DFT results

trigonal SnSe2(0001)/orthorhombic Ca3GeO(110) heterostructure
functional: r2SCAN+rVV10 with HSE06 band edges
band offset VBM(SnSe2) − VBM(Ca3GeO): -1.27 eV
band offset CBM(SnSe2) − CBM(Ca3GeO): -0.61 eV

film of cubic YZn(110) on tetragonal AlInAs2(100) [zincblende (110)]
functional: r2SCAN+rVV10
remark: this method failed a lab check: work of separation
W_sep: 1.78 J m-2

ScFe4Ge6 (Fmm2)
functional: DFT (r2SCAN)
g(E_F): 0.11 per eV per atom

Sr3Au2As4 (C2/m)
functional: r2SCAN+rVV10
bulk elastic modulus: 57 GPa

MnCoAl2 (P4/mmm)
functional: DFT (r2SCAN)
volume: 12 Å^3/atom

RbMg4Sb3 (R-3m), point defect Va(Mg) (q = 0) (3-fold site), relative to the pure elements, supercell of 32 atoms
functional: MACE-MPA-0+D3(BJ) (machine-learned potential)
energy of formation: 2.2 eV

SrRhGe3 (I4mm)
functional: DFT (r2SCAN)
electron–phonon coupling constant λ: 0.45
Σλ_ν/λ for the three lowest phonon branches (ν = 1–3): 32 %
critical temperature for superconductivity: 0.57 K
anisotropic T_c: 0.60 K
McMillan superconducting critical temperature: 0.66 K
Allen–Dynes T_c: 0.67 K

CaAuIn3 (P21/m)
functional: DFT (r2SCAN)
wavelength of the dip in reflectivity: 560 nm
minimum reflectance of the dip: 64 %

Li2TcF6 (P-31m)
functional: DFT (r2SCAN)
hole effective mass along c: 46 m_e

krypton (Kr) (P63/mmc)
functional: DFT-LDA
conduction-band effective mass: 0.40 m_e
experiment: Kr (solid, Fm-3m): electron mass 0.5 m_e (from Wannier series of methyl iodide impurity, impurity absorption spectra)

Mn3O4F2 (P-1)
functional: r2SCAN+U
maximum local spin magnetic moment μ_spin within a sphere: 3.40 μ_B

Mg3ZnTe4 (P-43m)
functional: r2SCAN+rVV10 and r2SCAN
centre of the most intense infrared absorption band: 243 cm-1
integrated intensity of the strongest infrared absorption band: 1214 km/mol
total infrared intensity: 1871 km/mol
largest ω_LO among the polar modes: 296 cm-1